We ran PBEsol on SrZnO$_2$ (space group P4/mmm, no. 123) and found that its unit-cell volume (Z = 1) is 54.61 Å³.
We ran PBEsol on Hf4CuGeC2 (space group P-6m2) and found that its unit-cell volume is 122.3 Å³ and its number of atoms in the cell is 8.
When Ag$_2$CeN$_2$ (space group P-3m1, no. 164) is calculated with r2SCAN, the unit-cell volume (Z = 1) is 75.58 Å³.
When ordered BiI$_{0.5}$Br$_{0.5}$ (space group C2/m, no. 12) is calculated with r2SCAN+D4, the unit-cell volume is 608.3 Å³ and the number of atoms in the cell is 16.
When tetragonal SrC$_2$ is calculated with r2SCAN+rVV10, the unit-cell volume (6 atoms) is 112.8 Å³ and the volume per atom is 18.80 Å³.
We ran r2SCAN on Ce$_4$NS$_3$Cl$_3$ (space group Cmc2$_1$, no. 36) and found that its unit-cell volume is 1055 Å³, its number of atoms in the cell is 44 and its volume per atom is 23.97 Å³.
When Mg$_3$S$_2$Se (space group Cc, no. 9) is calculated with PBE0, the unit-cell volume (24 atoms) is 572.1 Å³ and the volume per atom is 23.84 Å³.
When Ba$_4$BiTeSBr (space group I-4m2, no. 119) is calculated with MS1, the unit-cell volume (Z = 2) is 658.6 Å³.
We ran r2SCAN on Sr$_8$Ag$_3$Au$_2$ (space group Cmmm, no. 65) and found that its unit-cell volume (26 atoms) is 917.8 Å³.
We ran HSE06 on ZnSb$_2$ (space group P2$_1$/c, no. 14) and found that its unit-cell volume (24 atoms) is 753.4 Å³.
When PbMg8Be7Te16 (space group I-4) is calculated with HSEsol, the unit-cell volume is 1809 Å³ and the number of formula units Z is 2.
We ran EAM (force field) on CoNiFe (space group Imm2) and found that its unit-cell volume is 67.19 Å³ and its number of atoms in the cell is 6.
When Dy$_2$TbCoAu$_2$ (space group P2$_1$/m, no. 11) is calculated with PBE, the unit-cell volume is 271.4 Å³ and the number of atoms in the cell is 12.
We ran r2SCAN on MnFe(BO$_3$)(CO$_3$) (space group P2/c, no. 13) and found that its unit-cell volume (20 atoms) is 188.8 Å³.
When ZnCd$_4$S$_5$ (space group I-4, no. 82) is calculated with Stillinger-Weber (force field), the unit-cell volume is 475.5 Å³ and the number of formula units Z is 2.
We ran LDA on Y$_3$SiN$_2$ (space group P6$_3$/mmc, no. 194) and found that its unit-cell volume is 199.9 Å³, its number of atoms in the cell is 12 and its volume per atom is 16.66 Å³.